Crystal	Symmetry	Case	Theory	Remark	Result
tetragonal platinum indium antimonide Pt8In2Sb	P4/mmm, No. 123	-	r2SCAN meta-GGA	-	elastic constant C11 262 GPa; elastic constant C12 172 GPa; elastic constant C13 174 GPa; elastic constant C33 262 GPa; elastic constant C44 82.5 GPa; elastic constant C66 89.4 GPa
Mg2ScO2(BO3)	Pbam	-	r2SCAN meta-GGA	-	hole effective mass along [100] 1.5 m₀; hole eff. mass (c direction) 5.2 m₀; hole effective mass along the b axis 18 m₀
Zn0.5625Mg0.4375S0.5Te0.5/Hg0.0625Cd0.9375S0.9375Se0.0625 on InP(001)	-	-	HSE06 with spin–orbit coupling	-	electron barrier from Zn0.5625Mg0.4375S0.5Te0.5 into Hg0.0625Cd0.9375S0.9375Se0.0625 -1.251 eV; hole barrier from Zn0.5625Mg0.4375S0.5Te0.5 into Hg0.0625Cd0.9375S0.9375Se0.0625 0.675 eV; calculated band gap of Zn0.5625Mg0.4375S0.5Te0.5 2.484 eV; calculated band gap of Hg0.0625Cd0.9375S0.9375Se0.0625 1.908 eV
LaNiO3	Pm-3m	-	r²SCAN+U	-	plasma frequency 3.46 eV; rms electron group velocity at E_F 6.99 ×10⁵ m/s; λ × ρ_0 29.4 ×10⁻¹⁶ Ω m²; transport spin polarization 100 %
Cs2Pb2O3	I213	-	r²SCAN shifted to the HSE06 gap with spin–orbit coupling	-	direct-transition absorption coefficient α(589 nm) 1.7 per μm; ideal PCE at 0.5 μm absorber thickness (direct transitions only) 21.7 %
orthorhombic Mg-Cu-Al compound Mg2Cu4Al3	Cmce, No. 64	-	r2SCAN meta-GGA	-	unscreened Drude ħω_p 5.76 eV; lowest of the three principal unscreened plasma energies 5.02 eV; lowest plasmon excitation energy 14.11 eV; plasmonic quality factor −ε_1/ε_2 at 633 nm 0.84; α_s (opaque sample) 26 %; visible light transmission (VLT) through a 10 nm film 26 %
rhombohedral calcium bismuth oxide CaBiO3	R3, No. 146	positive charge carriers (holes)	r²SCAN with spin–orbit coupling	The undoped crystal's own electrons and holes change the coefficient by 10 μV/K or more up to 10¹⁹ per cm³ at 900 K, and the second set's often at heavier doping and lower temperature too. Those values hang on the gap, and on giving electrons and holes the same relaxation time. r2SCAN usually makes a gap too narrow. HSE06 gives these bands a gap of 1.66 eV	Seebeck coefficient (1e+18 cm⁻³ doping, 900 K) 267 μV/K; Seebeck coefficient (1e+19 cm⁻³ doping, 900 K) 577 μV/K; Seebeck coefficient (1e+20 cm⁻³ doping, 900 K) 389 μV/K; Seebeck coefficient (1e+21 cm⁻³ doping, 900 K) 187 μV/K
struvite-type RbMgPO4·6H2O	-	-	r²SCAN+rVV10	-	energy above the convex hull 0.0 meV per atom; crystal binding energy relative to isolated atoms 4.07 eV/atom; ρ_calc 2.25 g/cm^3